Simulation summary

crystal, symmetry, case, theory, lattice thermal conductivity along c at 200 K by the Boltzmann equation in r2SCAN [W/(m K)]
Rb₂Ge₂Se₅, "C2/c, #15", temperature: 200, r2SCAN+rVV10, 0.35